Calculated properties

Calculations on tetragonal Al1 As1 Cl1 Cu4 Li2 (P4/nmm) with r²SCAN yield a V/N of 14.5 Å3/atom.
Calculations on tetragonal niobium molybdenum oxide NbMo₂O₆ (P4₂/mnm) (-3% biaxial strain in the (100) plane) with r²SCAN yield a V/N of 11.1 Å3/atom.
Calculations on triclinic Gd2 Ni1 O14 S2 Te2 (P1̄) with r²SCAN+U yield a V/N of 13.8 Å3/atom.
Calculations on tetragonal Ge1 Si1 Zr4 (I422) with HISS yield a V/N of 19.5 Å3/atom.